Crystal  Space group  Theory  Result
NpSeF  P-6m2  DFT-r2SCAN  magnitude of the spin contribution to the neptunium magnetic moment in the presence of SOC 3.30 Bohr magnetons
NpTe  Fm-3m  r2SCAN+rVV10  magnitude of the spin contribution to the neptunium magnetic moment in the presence of SOC 3.79 Bohr magnetons
K<sub>2</sub>U<sub>2</sub>HfSe<sub>6</sub>  C2/m  r2SCAN+rVV10  magnitude of the spin contribution to the uranium magnetic moment in the presence of SOC 2.43 Bohr magnetons; magnitude of the spin contribution to the hafnium magnetic moment in the presence of SOC 0.15 Bohr magnetons; net spin magnetic moment including spin–orbit interaction 5.78 μB per formula unit
BiCr<sub>2</sub>SbO<sub>8</sub>  Cmmm  r2SCAN+U  magnitude of the spin contribution to the chromium magnetic moment in the presence of SOC 2.42 Bohr magnetons
CaPuO<sub>2</sub>Br  P2<sub>1</sub>/m  DFT-r2SCAN  magnitude of the spin contribution to the plutonium magnetic moment in the presence of SOC 4.00 Bohr magnetons
Ni<sub>6</sub>Pt<sub>5</sub>Ge  Immm  DFT-r2SCAN  magnitude of the spin contribution to the nickel magnetic moment in the presence of SOC 0.79 Bohr magnetons; net spin magnetic moment including spin–orbit interaction 5.75 μB per formula unit
Rb<sub>3</sub>MgNp<sub>3</sub>S<sub>8</sub>  C2/m  r2SCAN+rVV10  magnitude of the spin contribution to the neptunium magnetic moment in the presence of SOC 3.04 Bohr magnetons; net spin magnetic moment including spin–orbit interaction 9.60 μB per formula unit
Ca<sub>2</sub>AmNbO<sub>6</sub>  Pc  DFT-r2SCAN  magnitude of the spin contribution to the americium magnetic moment in the presence of SOC 5.13 Bohr magnetons; net spin magnetic moment including spin–orbit interaction 5.83 μB per formula unit
epsilon-diytterbium trisulfide  -  DFT-r2SCAN  magnitude of the spin contribution to the ytterbium magnetic moment in the presence of SOC 0.65 Bohr magnetons
U3TiSb5  P63/mcm  r2SCAN+rVV10  magnitude of the spin contribution to the uranium magnetic moment in the presence of SOC 2.32 Bohr magnetons; magnitude of the spin contribution to the titanium magnetic moment in the presence of SOC 0.30 Bohr magnetons; net spin magnetic moment including spin–orbit interaction 7.66 μB per formula unit
WPt<sub>6</sub>In  P4/mmm  DFT-r2SCAN  magnitude of the spin contribution to the tungsten magnetic moment in the presence of SOC 0.32 Bohr magnetons; net spin magnetic moment including spin–orbit interaction 0.50 μB per formula unit
VMnIr<sub>6</sub>  P4/mmm  DFT-r2SCAN  magnitude of the spin contribution to the vanadium magnetic moment in the presence of SOC 0.46 Bohr magnetons; magnitude of the spin contribution to the manganese magnetic moment in the presence of SOC 3.50 Bohr magnetons; magnitude of the spin contribution to the iridium magnetic moment in the presence of SOC 0.13 Bohr magnetons; net spin magnetic moment including spin–orbit interaction 3.08 μB per formula unit